Compound & Symmetry & Theory & Result \\
\hline
Ca2ScPaS6 & P21/c & r²SCAN & 3d orbital population per Sc atom (occupied states) 1.6; 6d orbital population per Pa atom (occupied states) 2.8; 5f orbital population per Pa atom (occupied states) 1.7; band center ε_5f − E_VBM of occupied Pa states -1.00 eV; 3p orbital population per S atom (occupied states) 4.8; band center ε_3p − E_VBM of occupied S states -1.53 eV \\
LiU2O6 & Pnn2 & r²SCAN+U & 6d orbital population per U atom (occupied states) 1.6; band center ε_6d − E_VBM of occupied U states -3.98 eV; 5f orbital population per U atom (occupied states) 2.4; band center ε_5f − E_VBM of occupied U states -2.19 eV; 2p orbital population per O atom (occupied states) 4.6; band center ε_2p − E_VBM of occupied O states -2.90 eV \\